DFT (PBEsol) gives Zr₄CN (#65) (+2% (010) biaxial strain) a min. optical phonon freq. at Γ (imag. as negative) of 64.46 cm^-1.
r2SCAN meta-GGA gives the (101) surface plane of MnNiSi (#62) a surface energy per unit area of 1.91 J m-2.
r2SCAN meta-GGA predicts that Zr₆SiTe₂ (#189) has a net magnetization of 0.067 T and a degree of spin polarisation at the Fermi energy of 26 %.
HSE06 hybrid DFT gives KCeF4 (Pnma) an ion-clamped dielectric constant of 2.30, a refr. index of 1.52, an optical birefringence of 0.044, an electronic zero-frequency reflectivity R(0) of 0.042 and an electronic polarizability of 6.72 Å³ per formula unit.
MS-B86bl gives Zr_La in LiLa₂O₃H (#71) (5.56% Zr substitution) a computed maximum bandgap in the neighbourhood of the Fermi energy of 2.146 eV and a computed HOMO-LUMO energy gap ΔEHL of 0.000 eV.
r2SCAN with HSE06 band edges gives interstitial H in Ca3Ga2P4 (C2/c) (in the growth that favours it most) an energy of formation for net charge +1 with the electron chemical potential at the VBM of 0.82 eV and an energy of formation for net charge -1 with the electron chemical potential at the VBM of 1.77 eV.
HSE06 hybrid DFT predicts that Agᵢ× in Sr₃NiAg (#2) (periodic cell with 30 atoms) has a DOS near EF (about ±0.4 eV) of 0.638 states/eV per atom.
r2SCAN meta-GGA gives Ba₃Ge₄ (#65) (-1.5% (001) biaxial strain) a longest Ba bond length in the first coordination shell of 3.945 Å.
r2SCAN meta-GGA gives the (100) surface plane of TiTa₃Nb (#12) (top layer TaNb, then TiTa) a work function Φ of 3.93 eV.
r2SCAN meta-GGA gives Zr₅Mn₄Ir (#123) a max. atomic-sphere spin moment ms of 3.69 μB.
HSE06 hybrid DFT gives Hf₄FeZn (#123) an E_f of -0.01 eV per atom.
r2SCAN meta-GGA gives Ag₂GaBi (#166) a 4d-projected local density of states at the Fermi level per eV per silver atom of 0.062, a 4s-projected local density of states at the Fermi level per eV per gallium atom of 0.11, a 4p-projected local density of states at the Fermi level per eV per gallium atom of 0.33, a 6s-projected local density of states at the Fermi level per eV per bismuth atom of 0.031 and a 6p-projected local density of states at the Fermi level per eV per bismuth atom of 0.68.
r2SCAN meta-GGA predicts that the (113) surface plane of V₄MnFe₃ (#123) has a work function Φ of 3.80 eV.
r2SCAN + spin-orbit coupling gives electrons in the conduction band of Ag₂CdSnTe₂Se₂ (#42) (remark: The undoped crystal's own electrons and holes change the coefficient by 10 μV/K or more up to 10¹⁸ per cm³ at 300 K, up to 10¹⁹ at 600 K and up to 10¹⁹ at 900 K, and the second set's often at heavier doping and lower temperature too. Those values hang on the gap, and on giving electrons and holes the same relaxation time. r2SCAN usually makes a gap too narrow. HSE06 gives these bands a gap of 0.35 eV) a thermopower at 300 K for a doping level of 1e+18 cm⁻³ of -74 μV K⁻¹, a thermopower at 300 K for a doping level of 1e+19 cm⁻³ of -62 μV K⁻¹ and a thermopower at 300 K for a doping level of 1e+20 cm⁻³ of -43 μV K⁻¹.
r2SCAN shifted to the HSE06 gap predicts that KRhF6 (R-3m) has a n(0) of 1.78, an ion-clamped dielectric constant of 3.18, an index of refraction at 589 nm of 2.66, a birefringence Δn at long wavelengths of 0.096, an optical birefringence at 589 nm of 2.022 and a direct optical absorption onset E_onset at 1 μm⁻¹ of 2.09 eV.
r2SCAN meta-GGA predicts that HfCo₄Rh (#216) has a reflectance at a wavelength of 450 nm of 57 %, a reflectance at a wavelength of 550 nm of 54 %, a reflectance at a wavelength of 633 nm of 61 % and a reflectance at a wavelength of 650 nm of 62 %.
DFT (PBEsol) predicts that ScSnTe (#129) (+1% (001) biaxial strain) has a min. optical phonon freq. at Γ (imag. as negative) of 44.23 cm^-1.
r2SCAN meta-GGA predicts that TlInHfF₆ (#102) has an E_f of -3.09 eV per atom.
HSE06 hybrid DFT gives NdBN₂ (#167) (remark: 4f levels left out) a computed band gap of 3.20 eV.
r2SCAN+U+rVV10 predicts that C4H8O8V (Aea2) has an energy offset ΔE to the next same-spin valence band of 0.00 eV and a depth of the opposite-spin valence-band top below the VBM of 1.60 eV.
HSE06 hybrid DFT gives MgCu₂SnSSe₃ (#8) a computed band gap of 1.15 eV.
r2SCAN meta-GGA gives FeAu₃ (#139) a min. optical phonon freq. at Γ (imag. as negative) of 74.50 cm^-1.
r2SCAN meta-GGA predicts that La2Ru2Al (Cmce) has a g(EF) of 0.58 per eV per atom.
r2SCAN meta-GGA gives LaHf2Sn (Cmcm) an absolute local spin moment on La including SOC of 0.21 μB.